First-principles data

Crystal	Functional	W_sep [J/m2]	Shortest interatomic distance across the interface [Å]	Interface dipole Δ [eV]
orthorhombic GeSe(100) on a monoclinic In₆S₇(001) substrate	r2SCAN+rVV10	0.251	3.22	0.151
cubic PbS(100) on an orthorhombic Al₄CO₄(010) substrate	r2SCAN+rVV10	0.534	2.28	-0.519